Simulation summary

When Rb2BaPb2UO9 (P-3m1) is calculated with HSE06 hybrid DFT, the calculated direct band gap is 2.11 eV, the ρ_calc is 7.88 g/cm3 and the energy relative to competing phases is 49 meV per atom.